DFT results

Compound  Symmetry  Theory  Remark  Result
monoclinic Sn2Ca4S3O5  Pm, #6  MACE-MPA-0 (machine-learned potential)  -  unit cell volume 248.2 Å³; number of formula units Z 1
orthorhombic Mn3B4  Immm, #71  HSE06  -  unit cell volume (14 atoms) 125.6 Å³
trigonal Zn2EuP2  P-3m1, #164  BEEF-vdW  -  unit cell volume 101.8 Å³; number of atoms in the cell 5
tetragonal Au4OF2  I-42d, #122  r²SCAN+rVV10  -  unit cell volume (Z = 4) 463.7 Å³; volume per atom 16.56 Å³
Ge3Ru2O10  Cmmm  r2SCAN  -  unit cell volume 591.6 Å³; number of formula units Z 4
orthorhombic SnSi5  Imm2, #44  GFN1-xTB (tight binding)  -  unit cell volume (Z = 2) 279.1 Å³; volume per atom 23.26 Å³
hexagonal WTiS4  P6_3/mmc, #194  r²SCAN+rVV10  -  unit cell volume 221.4 Å³; number of formula units Z 2
Li2NiO2  Immm  r²SCAN+rVV10  -  unit cell volume (10 atoms) 91.13 Å³
orthorhombic UPt3Cs2S6  Fmmm, #69  r²SCAN+rVV10  -  unit cell volume (96 atoms) 2492 Å³; volume per atom 25.96 Å³
tetragonal In3Sb2As  I-4m2, #119  r²SCAN+rVV10  -  unit cell volume 389.0 Å³; number of formula units Z 2
TlCu4Mg8Al3Se16  P-4m2  r²SCANh  -  unit cell volume 779.2 Å³; number of formula units Z 1
La2NiHfO6  R-3  PBEsol  not the ground state  unit cell volume (hexagonal axes) 379.4 Å³; number of atoms in the cell 30